Zn₂GeSiP₄ [I4̄, No. 82], As substitutional on Si
functional: hybrid DFT (HSE06)
transition level ε(+/0) measured from the VBM: 1.52 eV
transition level ε(+/0) measured down from the CBM: 0.37 eV
transition level ε(0/-) measured from the VBM: 1.87 eV
transition level ε(0/-) measured down from the CBM: 0.01 eV

Nb₂Pd₃Se₈ [Pbam, No. 55], Cr substitutional on Nb
functional: r2SCAN with HSE06 band edges
transition level ε(0/-) measured from the VBM: 0.85 eV
transition level ε(0/-) measured down from the CBM: 0.15 eV

beta-Si₃N₄, pair made of the Si vacancy and the N vacancy
functional: DFT (r2SCAN)
remark: v_N–v_Si(-4) may not be converged; at or just beyond a band edge in HSE06
transition level ε(3-/4-) measured from the VBM: 5.42 eV

CaAlO(BO₃) [Ccc2, No. 37], Si substitutional on B
functional: DD-RSH-CAM
remark: further charges may be stable
transition level ε(+/-) measured from the VBM: 7.08 eV
transition level ε(+/-) measured down from the CBM: 2.16 eV

Ba2GeO4 [P21/c], Al on Ge's site
functional: r2SCAN with HSE06 band edges
remark: further charges may be stable
transition level ε(0/-) measured from the VBM: 1.40 eV
transition level ε(0/-) measured down from the CBM: 4.43 eV

Ti₂Rh₂SbAs [Pm, No. 6], interstitial H atom
functional: hybrid DFT (HSE06)
transition level ε(+/-) measured from the VBM: 0.89 eV
transition level ε(+/-) measured down from the CBM: 0.60 eV

amorphous Si2N2O, C on O's site, mean over sites
functional: hybrid DFT (HSE06)
remark: this method failed its lab check in oxides; a learned potential made the glass
transition level ε(-/2-) measured from the VBM: 3.08 eV
transition level ε(-/2-) measured down from the CBM: 1.61 eV
transition level ε(2+/0) measured from the VBM: 0.87 eV
transition level ε(2+/0) measured down from the CBM: 3.81 eV
transition level ε(+/-) measured from the VBM: 1.75 eV
transition level ε(+/-) measured down from the CBM: 2.93 eV

Hf₂TeS₆ [C2/m, No. 12], Nb substitutional on Hf
functional: DD-RSH-CAM
transition level ε(+/0) measured from the VBM: 1.04 eV
transition level ε(+/0) measured down from the CBM: 0.81 eV
transition level ε(0/-) measured from the VBM: 1.45 eV
transition level ε(0/-) measured down from the CBM: 0.40 eV